Simulation summary

compound  symmetry  case  theory  result
La₂Mo₂Ge₂C  #12  -  r2SCAN meta-GGA  zz component of the C electric-field-gradient tensor in its principal axis system -2.96 ×10²¹ V/m²; EFG asymmetry (C) 0.49
HfNH  #166  -  r2SCAN+rVV10  calculated bandgap energy 1.61 eV
BaCaBiPO₆  #146  -  DFT (PBEsol)  directional harmonic mean hole mass ⟨1/mh*⟩⁻¹ 1.671 m0; G_VRH 52.00 GPa; modulus of elasticity (Hill average) 138.4 GPa; C11 223.7 GPa; C12 105.1 GPa
PuNH  #216  -  r2SCAN meta-GGA  average volume per atom 12.6 A^3/atom
C₁₅H₁₄Br₂O₄  #2  -  r2SCAN+rVV10  energy above the convex hull 236 meV atom⁻¹; E_coh per atom 4.87 eV atom⁻¹; density 1.95 g/cm3
In2Ga2PN2Sb  P-4  2 + 2 superlattice  DFT (PBEsol)  average DOS within approximately ±0.4 eV of the Fermi level 0.211 states/eV per atom
NbS₂Cl₂  #12  -  r2SCAN+rVV10 and r2SCAN  dominant Raman mode frequency 599 cm⁻¹; area percentage of the strongest Raman peak 38; Raman scattering efficiency S of the strongest mode 1200 ×10⁻⁹ per cm per sr; total Raman scattering efficiency 3000 ×10⁻⁹ per cm per sr; isotropic average of the electronic dielectric tensor 5.14
Zr2Mn3Ru  Cmcm  -  r2SCAN meta-GGA  average volume per atom 16.3 A^3/atom
TiPt4Se10  P-3m1  Al substituting for Pt (site 1 of 2), 1 in 12  r2SCAN+D3(BJ)  average DOS within approximately ±0.4 eV of the Fermi level 0.230 states/eV per atom
Zn₂SnGeP₄  #82  -  r2SCAN meta-GGA  maximum phonon frequency 381 cm⁻¹; highest long-wavelength LO phonon frequency ωLO 381 cm⁻¹; average phonon frequency ⟨ω⟩ 232 cm⁻¹; Debye temperature θD from the average phonon frequency 445 K; largest phonon band gap 75 cm⁻¹; vibrational zero-point energy 43.2 meV atom⁻¹
ZnMnP2O7  P-1  -  r2SCAN+U shifted to the HSE06 gap  RI at 589 nm (close to the ab-plane normal) 1.68; refractive index at 589 nm for light polarized at 26° to b 1.70; n(589 nm) at 16° from the a axis 1.71
(0 1 0)-oriented MgZn₃O₄ surface  #8  top layer MgZn₃O₄, then MgZn₃O₄, from the bulk band edges  HSE06 hybrid DFT  VBM depth below vacuum 6.81 eV